Simulation summary

[DFT (r2SCAN)] intermetallic Mn₂FeIr₉ (P4/mmm): elastic stiffness constant C11 = 441 GPa, elastic stiffness constant C12 = 218 GPa, elastic stiffness constant C13 = 216 GPa, elastic stiffness constant C33 = 443 GPa, elastic stiffness constant C44 = 209 GPa, elastic stiffness constant C66 = 221 GPa
[hybrid DFT (HSE06)] indium telluride In₇Te₁₀ (R32), holes: maximum S²σ/τ at 300 K = 6.6 ×10¹⁰ W/(m K² s), maximum S²σ/τ at 600 K = 6.0 ×10¹⁰ W/(m K² s), maximum S²σ/τ at 900 K = 5.7 ×10¹⁰ W/(m K² s)
[r2SCAN+rVV10] film of β′-NbRu (101) on CrB-type TaB (010): work of separation (WoS) = 4.96 J/m2, shortest film–substrate distance = 2.25 Å, Φ(NbRu) − Φ(TaB) = -0.48 eV
[r2SCAN+rVV10] P41212 Ti5Si4(001) on Fm-3m LiI(100) (remark: this method failed a lab check: work of separation): work of separation (WoS) = 0.656 J/m2
[r2SCAN+rVV10] Hg₃PuS₂Cl₆ (C2/m): conduction-band density-of-states effective mass = 14 m_0, N_C (300 K) = 1.3e+21 cm^-3, separation between the lowest conduction band and the next one of the same spin = 0.20 eV, spin splitting between the conduction band edges = 0.91 eV, effective mass of holes = 2.2 m_0, valence-band density-of-states effective mass = 1.6 m_0
[r2SCAN with HSE06 band edges] yttrium scandium nitride YSc₅N₆ (C2/m), Sc vacancy (V_{Sc}), 4g site at (0, 0.33, 0), under growth conditions most favorable to the defect: formation energy (E_F = E_g/2) = 5.35 eV
[r2SCAN+DMFT at 600 K] BaTcO3 (Pm-3m), double counting: following, bands: r2scan, kelvin: 600: DMFT magnetic-ion character of the band-edge states (lesser of the two edge values, 0 if there is no gap or a broad band defines it) = 69 %
[DFT (r2SCAN)] intermetallic Sc₃Ag₄(101) surface (I4/mmm), terminated by a half-occupied layer of Sc over Ag and Sc: outward relaxation of surface Sc atoms relative to the slab center = -0.16 Å
[hybrid DFT (HSE06)] ruthenium iridium oxide RuIrO₄ (Cmmm), neutral Ir vacancy (V_{Ir}), supercell of 24 atoms: N(E) within ~0.4 eV of E_F = 0.272 states/eV per atom
[hybrid DFT (HSE06)] Li2Pb3PaS6 (C2/m): computed direct band gap = 2.14 eV
[DFT (r2SCAN)] A15 Mo₃Si(211) surface (Pm-3n), terminated by Mo over MoSi: workfunction = 4.2 eV
[a dielectric-dependent hybrid with spin–orbit coupling] NaNbO₃–LaAlₓSc₁₋ₓO₃ (x = 0.25) heterointerface, (001) orientation, at the in-plane lattice constant of NaNbO₃: VBM of NaNbO₃ relative to LaAl₀.₂₅Sc₀.₇₅O₃ = -0.208 eV, computed energy gap of NaNbO₃ = 3.531 eV, computed energy gap of LaAl₀.₂₅Sc₀.₇₅O₃ = 6.272 eV
[DFT (r2SCAN)] Sr2RhZn3Ge4 (P-4m2): reflectivity at 450 nm = 55 %, reflectivity at 550 nm = 47 %, reflectivity at 633 nm = 53 %, reflectivity at 650 nm = 55 %
[hybrid DFT (HSE06)] Li2TiS3 (R-3): magnetization M = 0.0 Bohr magnetons per atom
[r2SCAN+rVV10] C₁₄H₈F₁₂FeP₂ (C2/c): E_above_hull = 457 meV/atom, cohesive energy E_c = 4.76 eV atom⁻¹, ρ_calc = 2.15 g cm⁻³
[DFT (LDA)] TaPd (P4/nmm) (remark: without LO-TO splitting): top zone-centre optical mode = 199 cm⁻¹
[DFT (r2SCAN)] intermetallic ScZrRhCu (F-43m): absorptive part of the interband relative permittivity at 0.5 eV = 98, absorptive part of the interband relative permittivity at 0.75 eV = 62, absorptive part of the interband relative permittivity at 1 eV = 31, absorptive part of the interband relative permittivity at 1.25 eV = 15, absorptive part of the interband relative permittivity at 1.5 eV = 11, absorptive part of the interband relative permittivity at 2 eV = 11
[DFT (r2SCAN)] intermetallic Nb₂FeNiSn₂ (I-42d), T/K = 600: single-grain lattice thermal conductivity κ_l (a axis, 100 nm grain) = 6.2 W m⁻¹ K⁻¹, κ_L ∥ b (within one 100 nm grain) = 6.2 W m⁻¹ K⁻¹, lattice contribution to the thermal conductivity along c within one grain of size 100 nm = 5.9 W m⁻¹ K⁻¹
[r2SCAN with HSE06 band edges] CoSi₂ deposited on O-terminated diamond (110) (remark: this method failed its lab check): n-SBH = 2.07 eV, p-SBH = 3.23 eV
[B3LYP] CaB4O7 (P21/c): computed energy gap = 7.6 eV
[HSE06+BSE] CH₄N₂Te (P2₁/c): electron–hole binding energy of the lowest direct excitonic state = 1.500 eV, optical gap (lowest bright exciton) = 3.128 eV, refractive index at λ = 589 nm from the Bethe–Salpeter equation = 1.989
[r2SCAN with spin–orbit coupling] ZnGa₃ON₃ (P1), electron transport: S at carrier concentration 1e+18 cm⁻³ and T = 600 K = -370 μV K⁻¹, S at carrier concentration 1e+19 cm⁻³ and T = 600 K = -184 μV K⁻¹, S at carrier concentration 1e+20 cm⁻³ and T = 600 K = -59 μV K⁻¹
[DFT (r2SCAN)] Ti5B4C3 (P-3m1): heat of formation = -1.0 eV atom⁻¹
[DFT (r2SCAN)] intermetallic Mg₃Y₂Sc (P4/mmm): lowest zone-center optical phonon frequency (negative if imaginary) = 93.65 cm⁻¹